DFT results

| Formula | Symmetry | Case | Method | Result |
|---|---|---|---|---|
| Ru2Ge | P-62m | - | SCAN+rVV10 | ΔH_f -0.03 eV per atom |
| manganese hexafluorozirconate | R-3 | - | PBE0 | total magnetic moment per atom 0.62 μ_B/atom |
| Er2CuGe4O12 | P-1 | - | r2SCAN+U | Curie-Weiss temperature Θ_CW (4f moments not included) -0.65 K |
| SrAu2O4 | I41/a | Va_O, in equilibrium with the competing phases the host would decompose into | r2SCAN with HSE06 band edges | energy of formation for net charge 0 with the electron chemical potential at the VBM 1.34 eV; energy of formation for net charge -1 with the electron chemical potential at the VBM 3.81 eV; energy of formation for net charge -2 with the electron chemical potential at the VBM 6.93 eV |